Formula & Symmetry & Functional & Result \\
\hline
Cu3AsS4 & I-42m & HSE06 & unit cell volume (16 atoms) 295.4 Å³; volume per atom 18.46 Å³ \\
rhombohedral MgPbSe$_2$ & R$\bar{3}$m, No. 166 & PBEsol & unit cell volume (hexagonal axes, Z = 3) 292.1 Å³ \\